DFT results

crystal  space group  system  method  remark  ΔE$_{f}$ [eV per atom]
GeSb2Se2Te2  R3m  -  SevenNet-l3i5 (machine-learned potential)  doubtful: it includes the strain energy of another functional's geometry  -0.19
CsAuO2  C2/c  -  r2SCAN  -  -0.89
CaLaPd  Pnma, no. 62  -  r2SCAN  -  -0.53
MS2-LiB  P63/mmc  -  PBE  -  -0.18
CClLa$_{2}$  R$\bar{3}$m, no. 166  -  r2SCAN  -  -1.26
Tc3As7  R3  -  r2SCAN  -  0.17
Al$_{3}$MgSr$_{2}$  P6$_{3}$/mmc, no. 194  -  r2SCAN  -  -0.22
GeO$_{5}$SrTi  Cc, no. 9  -  r2SCAN  -  -2.86
Pb2OF2  P42/nmc  -  r2SCAN  -  -2.05
NiO$_{6}$SbSr$_{2}$  R$\bar{3}$, no. 148  -  r2SCAN  -  -2.15
Hf2FeP2  P63/mmc  no spin  r2SCAN  -  -1.00
manganese tribromide  P$\bar{1}$, no. 2  -  r2SCAN+rVV10  -  -0.94
AlIrLiSc  F$\bar{4}$3m, no. 216  -  r2SCAN  -  -0.77
Cu$_{2}$GdRb$_{3}$S$_{4}$  R$\bar{3}$m, no. 166  -  r2SCAN  -  -1.33
Ba$_{2}$LaO$_{6}$Sb  R$\bar{3}$, no. 148  -  HSE06  -  -2.67
B2 TiOs  Pm-3m  -  r2SCAN  -  -0.81
PtSi$_{4}$Ti$_{3}$  Pm, no. 6  -  r2SCAN  doubtful: it includes the strain energy of another functional's geometry  -0.59
O$_{5}$Pb$_{2}$W  C2/m, no. 12  -  PBE  -  -1.74
BaAlGa  P-6m2  -  PBEsol  -  -0.35
trigonal rubidium vanadium molybdenum chloride (RbVMoCl6)  P3m1  -  r2SCAN+U  -  -1.60
K3LiI4  Pm-3m  -  PET-OMAD-S (machine-learned potential)  -  -1.46
L12 AlZr$_{3}$  -  -  PBE  doubtful: it includes the strain energy of another functional's geometry  -0.30
Sr2TaReO6  Fm-3m  -  PBEsol  -  -2.58
BaLa2In3  P4/mmm  -  PBE  -  -0.47